[DFT-r2SCAN] YZr3 (space group P4/mmm, no. 123): resistivity times mean free path, ρλ (in the basal plane) = 13.12 10⁻¹⁶ Ω m², resistivity times mean free path, ρλ (along c) = 12.63 10⁻¹⁶ Ω m²
[DFT-PBEsol] SrZrAu2 (space group P4/mmm, no. 123), using the SrZrPt2 cell parameters: resistivity times mean free path, ρλ (in the basal plane) = 8.415 10⁻¹⁶ Ω m², resistivity times mean free path, ρλ (along c) = 31.63 10⁻¹⁶ Ω m²
[DFT-PBEsol] Ag3Te2 (space group P4mm, no. 99): resistivity times mean free path, ρλ (in the basal plane) = 20.64 10⁻¹⁶ Ω m², resistivity times mean free path, ρλ (along c) = 26.40 10⁻¹⁶ Ω m², Poisson's ratio (Hill average) = 0.394, longitudinal speed of sound in a polycrystal = 2.986 km/s, transverse speed of sound in a polycrystal = 1.249 km/s, elastic Debye temperature = 146.4 K
[SOGGA] hcp cadmium metal, external pressure of 6 GPa (remark: doubtful: the k-mesh, or the interpolation on it, may be too coarse): resistivity times mean free path, ρλ (in the basal plane) = 12.69 10⁻¹⁶ Ω m², resistivity times mean free path, ρλ (along c) = 7.435 10⁻¹⁶ Ω m²
[DFT-PBEsol] NbWRhAl (space group P4mm, no. 99): resistivity times mean free path, ρλ (in the basal plane) = 9.120 10⁻¹⁶ Ω m², resistivity times mean free path, ρλ (along c) = 17.32 10⁻¹⁶ Ω m²
[DFT (LDA)] bcc molybdenum, uniaxially strained by +3% along [001]: resistivity times mean free path, ρλ (in the basal plane) = 6.080 10⁻¹⁶ Ω m², resistivity times mean free path, ρλ (along c) = 6.105 10⁻¹⁶ Ω m²
[r2SCAN+D3(BJ)] fcc iridium, +0.8% equibiaxial strain in (111): resistivity times mean free path, ρλ (in the basal plane) = 3.709 10⁻¹⁶ Ω m², resistivity times mean free path, ρλ (along c) = 3.808 10⁻¹⁶ Ω m², energy relative to the unstrained cell = 4.600 meV/atom, mean in-plane stress, positive in tension = 6.429 GPa
[DFT-PBEsol] Ca2RhCuN (space group P4/mmm, no. 123): resistivity times mean free path, ρλ (in the basal plane) = 35.99 10⁻¹⁶ Ω m², resistivity times mean free path, ρλ (along c) = 6.794 10⁻¹⁶ Ω m², Poisson's ratio (Hill average) = 0.273, longitudinal speed of sound in a polycrystal = 5.476 km/s, transverse speed of sound in a polycrystal = 3.060 km/s, elastic Debye temperature = 386.6 K
[DFT-r2SCAN] AgZr3 (space group I4/mmm), on the lattice of MgZr3: resistivity times mean free path, ρλ (in the basal plane) = 12.20 10⁻¹⁶ Ω m², resistivity times mean free path, ρλ (along c) = 14.85 10⁻¹⁶ Ω m²
[DFT-r2SCAN] VTaCB (space group P-6m2, no. 187): resistivity times mean free path, ρλ (in the basal plane) = 21.83 10⁻¹⁶ Ω m², resistivity times mean free path, ρλ (along c) = 10.48 10⁻¹⁶ Ω m²
[DFT-PBEsol] ScZr2Si (space group I-4m2, no. 119), using the ScZr2Al cell parameters: resistivity times mean free path, ρλ (in the basal plane) = 11.61 10⁻¹⁶ Ω m², resistivity times mean free path, ρλ (along c) = 18.30 10⁻¹⁶ Ω m²
[DFT-PBEsol] rock-salt hafnium mononitride (space group Fm-3m, no. 225), uniaxially strained by -0.8% along [111]: resistivity times mean free path, ρλ (in the basal plane) = 6.471 10⁻¹⁶ Ω m², resistivity times mean free path, ρλ (along c) = 6.590 10⁻¹⁶ Ω m², energy relative to the unstrained cell = 0.680 meV/atom, uniaxial stress, positive in tension = -2.453 GPa
[DFT-r2SCAN] RuIr2 (space group I4/mmm), on the lattice of RuPt2: resistivity times mean free path, ρλ (in the basal plane) = 4.393 10⁻¹⁶ Ω m², resistivity times mean free path, ρλ (along c) = 6.040 10⁻¹⁶ Ω m²